{"compound": "PdAu₄Zn₅", "space_group": "P4/mmm", "method": "r2SCAN", "reflectance (450 nm) [%]": 59, "reflectance (550 nm) [%]": 64, "reflectance (633 nm) [%]": 83, "reflectance (650 nm) [%]": 86}
{"compound": "KAgCl3", "space_group": "C2/c", "system": "neutral Ag vacancy, 30-atom cell, from the pure elements", "method": "PBEsol", "remark": "doubtful", "formation energy [eV]": 2.15}
{"compound": "Fm-3m Ag(110)/P2₁/m Bi₂In₄S₉(001) stack, lattice match 3", "method": "r2SCAN+rVV10", "shortest distance across [Å]": 2.54, "interface dipole [eV]": -0.743}
{"compound": "Ba₂Ag(PO₄)₂", "space_group": "C2/m", "method": "r2SCAN", "shear modulus [GPa]": 24, "Young's modulus [GPa]": 64}
{"compound": "LiMgNi₂Ti₈N₁₂", "space_group": "C2/m", "system": "double counting: fixed, bands: pbesol, kelvin: 600", "method": "PBEsol+DMFT at 600 K with a fixed double counting", "magnetic ions' share of the states at the poorer edge of the gap by DMFT, taken as 0 if there is no gap or a wide band sets it [%]": 0.00}
{"compound": "Zr₄Pd₂N", "space_group": "Fd-3m", "method": "r2SCAN", "reflectance (450 nm) [%]": 42, "reflectance (550 nm) [%]": 43, "reflectance (633 nm) [%]": 52, "reflectance (650 nm) [%]": 53}
{"compound": "P4₂/mnm MgH₂(110)/C2/m Ga₂O₃(100) interface", "method": "r2SCAN+rVV10 with HSE06 band edges", "valence offset (film less substrate) [eV]": 1.52, "conduction offset (film less substrate) [eV]": 2.23}
{"compound": "AgInGeSe4", "space_group": "I-4", "method": "r2SCAN+rVV10", "field gradient Vzz (Ag) [×10²¹ V/m²]": 1.18, "field gradient's asymmetry (Ag)": 0.00, "field gradient Vzz (In) [×10²¹ V/m²]": -0.97, "field gradient's asymmetry (In)": 0.00, "quadrupole coupling size (In) [MHz]": 18.2, "highest NQR line (In) [MHz]": 3.03}